## ThY₂ (R3̄m, no. 166)
r2SCAN results
unit cell volume (hexagonal axes, Z = 3): 292.2 Å³

## K₂AsGeH (P2₁/m, no. 11)
rev-vdW-DF2 results
unit-cell volume (Z = 2): 256.5 Å³

## La₂O₂CN₂ (Fmmm, no. 69)
r2SCAN results
conventional cell volume (28 atoms): 448.3 Å³

## MAB phase Mo2AlB2 (Cmmm)
r2SCAN results
volume of the unit cell: 110.7 Å³
number of atoms in the cell: 10
volume per atom: 11.07 Å³

## InAl₃P₂AsSb (Pmm2, no. 25)
BLYP results
conventional cell volume: 209.0 Å³
number of formula units Z: 1
volume per atom: 26.13 Å³

## CaO₂Cl₂ (C2/m, no. 12)
r2SCAN+rVV10 results
unit cell volume: 235.4 Å³
number of formula units Z: 2
volume per atom: 23.54 Å³

## CoTi₃Zr₃SeS (P6̄, no. 174)
vdW-DF3-opt1 results
cell volume: 147.1 Å³
number of atoms in the cell: 9
volume per atom: 16.34 Å³

## trigonal Te
LAK results
remark: doubtful: it relaxed to a cell whose proportions differ from the given one's by over 8%
unit cell volume (3 atoms): 126.3 Å³
volume per atom: 42.10 Å³